Computed values

CoF3 (P42/mnm) / r2SCANh / total magnetic moment 0.00 μB/formula unit
CaLa2CoO6 (P21/c) / r2SCAN+U / total magnetic moment 1.0 μB/formula unit
CeHI₂ (P6₃/mmc) / HSE12s (remark: another spin order may be lower) / total magnetic moment 1.0 μB/formula unit
MgMn₂As₂ (P4₂/nmc) / DFT (r2SCAN) / total magnetic moment 0.00 μB/formula unit
RuCuAl₂ (P4/mmm) / DFT (r2SCAN) / total magnetic moment 0.00 μB/formula unit
AgPO3 (R32) / DFT (PBE) / total magnetic moment 0.00 μB/formula unit
Li3MoBr8 (P2) / r2SCAN+U+rVV10 / total magnetic moment 1.02 μB/formula unit
CuSeCl₇ (P1) / r2SCAN+rVV10 / total magnetic moment 0.00 μB/formula unit